DFT results

## Mn2PdZn (space group P4/mmm)
DFT-PBEsol results
conventional cell volume (Z = 1): 54.78 Å³

## LiCoO2 (space group Pmmn)
DFT-PBEsol results
volume of the conventional unit cell: 63.72 Å³
number of atoms in the cell: 8

## BaAg2 (space group P6/mmm)
SOGGA results
cell volume V: 83.33 Å³
number of atoms in the cell: 3
volume per atom: 27.78 Å³

## TaW3Mo4Ru4Pt4 (space group Immm)
SevenNet-0 (machine-learned potential) results
unit cell volume (Z = 2): 494.7 Å³

## trigonal Zn$_3$HgS$_3$Se (space group P3m1)
Stillinger-Weber (force field) results
unit cell volume: 175.2 Å³
number of atoms in the cell: 8

## monoclinic AgBrCl (space group P2$_1$/m)
rVV10 results
unit cell volume: 157.5 Å³
number of formula units Z: 2

## In6N2P3As (space group P3m1)
BEEF-vdW results
unit cell volume (Z = 1): 283.9 Å³

## Th3Ge3BH2 (space group P-62m)
DFT-r2SCAN results
unit cell volume: 172.3 Å³
number of atoms in the cell: 9

## orthorhombic MoV$_2$N$_3$ (space group Immm)
DFT-PBE results
conventional cell volume: 110.8 Å³
number of atoms in the cell: 12

## monoclinic Ag$_4$Au$_3$Mg$_2$ (space group C2/m)
SevenNet-0 (machine-learned potential) results
volume of the conventional unit cell (Z = 2): 324.9 Å³
volume per atom: 18.05 Å³

## orthorhombic Ti$_2$GeSi$_3$ (space group C222)
MACE-MPA-0 (machine-learned potential) results
unit cell volume (24 atoms): 349.0 Å³

## orthorhombic CrCoCaO$_4$ (space group Pnma)
PBE+U results
unit-cell volume (28 atoms): 283.9 Å³

## monoclinic WIrSe$_5$ (space group P2$_1$)
r2SCAN+rVV10 results
unit-cell volume: 1189 Å³
number of formula units Z: 8

## BiS (space group P-3m1)
DFT (LDA) results
volume of the unit cell: 310.1 Å³
number of formula units Z: 6

## Ta2Ge (space group I4/mmm)
r2SCAN+SOC results
conventional cell volume: 101.8 Å³
number of formula units Z: 2

## rhombohedral Sn$_2$Mn$_3$ (space group R$\bar{3}$m)
DFT-PBEsol results
remark: not the ground state
unit cell volume (hexagonal axes): 461.3 Å³
number of atoms in the cell: 30